DFT results

Gd3Y13O24 in C2, #5 was studied in r2SCAN, where its net moment equals 0.17 μB per atom.

FePd3Cu (0 0 1) in Cmcm, #63 (film thickness 5.8 Å) was studied in r2SCAN, where its net moment equals 0.88 μB per atom.

Mg2CrBi in P-1 was studied in r²SCAN+rVV10, where its net moment equals 0.01 μB per atom.

Within r2SCAN, NpCuPO in P4/nmm, #129 is found to have a net moment of 0.00 μB per atom.

MgPtIn in F-43m, #216 was studied in r2SCAN, where its net moment equals 0.00 μB per atom.

Within DD-r²SCANH, MgMnCu4Si2S8 in Pm, #6 is found to have a net moment of 0.31 μB per atom.

Within r²SCAN+rVV10, TcGa2Sn in Cmce, #64 is found to have a net moment of 0.00 μB per atom.

BiCuTe2 in R3m, #160 was studied in HSE06, where its net moment equals 0.00 μB per atom.

Within HSE06, IrNi6Cu in P4/mmm, #123 is found to have a net moment of 0.76 μB per atom.

Y2HgTe in Cmcm was studied in r²SCAN+rVV10, where its net moment equals 0.00 μB per atom.

Within PBEsol, ScTiCuAl4Si in Pmm2, #25 is found to have a net moment of 0.00 μB per atom.

Within r2SCAN, TbCuGa2 in Cmcm, #63 (remark: 4f moments left out) is found to have a net moment of 0.00 μB per atom.